First-principles data

| formula | space group | theory | remark | result |
|---|---|---|---|---|
| NiPbF6 | R-3 | DFT-HSE06 | other calculations of this phase find no net moment | net magnetic moment per formula unit 2.0 μB |
| Li<sub>3</sub>SbTe<sub>3</sub> | P2<sub>1</sub>3 | r2SCAN+D4 | - | net moment per formula unit 0.00 μB |
| dihafnium silicide | I4/mcm | DFT-PBEsol | - | total magnetic moment per formula unit 0.00 μB |
| FeCu | R-3m | WC | another spin order may be lower | magnetic moment 2.44 μB per formula unit |